With r²SCAN, we obtain for CaCuLaRh (Amm2, #38) a reflection dip wavelength λ_dip of 420 nm and a R_min at the reflectivity dip of 47 %.
With HSE, we obtain for O₄ScY (Cm, #8) (biaxial ε_∥ = -1%, (001) plane) a computed lowest direct band-gap energy E_dir of 5.630 eV, a harmonic mean of the directional hole effective masses of 2.035 m_0, an E_strained − E_unstrained of 2.266 meV/atom and a mean biaxial stress (tension positive) of -2.924 GPa.
Calculations on GaO₆Y₃ (Cmc2₁, #36) with r²SCAN yield a high-frequency relative permittivity of 3.84, an ε_ion of 9.61, an index of refraction of 1.96, a birefringence δ of 0.039, a reflectance R (hν < E_g) of 0.105 and an electronic polarizability volume of 15.4 Å³ per formula unit.
Calculations on MnS₂O₆F₂ (manganese(II) fluorosulfate) (P3̄, #147) with GW (G0W0 from r2SCAN) yield a computed band gap E_g of 7.80 eV.
Calculations on S₅Sm₂Th (Pnma, #62) (T/K = 300) with r²SCAN yield a phononic part of the thermal conductivity for heat flow along the crystallographic a axis of 1.7 W m⁻¹ K⁻¹, a LTC along the b-axis of 2.2 W m⁻¹ K⁻¹ and a c-axis lattice thermal conductivity of 2.0 W m⁻¹ K⁻¹.
Calculations on Cu₅Pd₁₂Sr₂ (R3̄m, #166) with r²SCAN yield an unscreened plasma frequency of 2.83 eV, an rms Fermi velocity ⟨v_F²⟩^(1/2) of 2.83 ×10⁵ m/s, a ρ_0λ product of 20.7 ×10⁻¹⁶ Ω m², a plasma frequency along the direction where it is lowest of 2.75 eV, a maximum plasma frequency of 2.99 eV and a best-axis ρλ of 18.1 ×10⁻¹⁶ Ω m².
With HSE06 + SOC, we obtain for valence-band holes in AgInSSe (I2₁2₁2₁, #24) a Seebeck coefficient α for a doping density of 1e+18/cm³ at 600 K of 623 μV/K, a Seebeck coefficient α for a doping density of 1e+19/cm³ at 600 K of 427 μV/K, a Seebeck coefficient α for a doping density of 1e+20/cm³ at 600 K of 247 μV/K and a Seebeck coefficient α for a doping density of 1e+21/cm³ at 600 K of 114 μV/K.
Calculations on AcH2At (P-3m1) with r2SCAN+rVV10 yield an EFG V_zz (Ac) of 9.99 ×10²¹ V/m², a (V_xx − V_yy)/V_zz at the Ac site of 0.00, an EFG V_zz (At) of 19.8 ×10²¹ V/m² and a (V_xx − V_yy)/V_zz at the At site of 0.00.
Calculations on C₃H₃CuN₂ (P2₁/c, #14) with r2SCAN+rVV10 yield a bulk modulus B of 15 GPa.
Calculations on InLaPd (P6̄2m, #189) with r²SCAN (remark: without LO-TO splitting) yield a highest-frequency Γ mode without LO–TO splitting of 157 cm^-1.
With r2SCAN+rVV10, we obtain for I₈In₃K₃Pb (R3̄m, #166) an EFG V_zz (In) of 0.87 ×10²¹ V/m², a (V_xx − V_yy)/V_zz at the In site of 0.75, a magnitude of e²qQ/h at the In site of 16.3 MHz and a position of the highest-frequency peak in the indium NQR spectrum of 2.59 MHz.
Calculations on Au₂F₆Mn (C2/m, #12) with GGA-PBEsol yield a computed band gap E_g of 0.00 eV.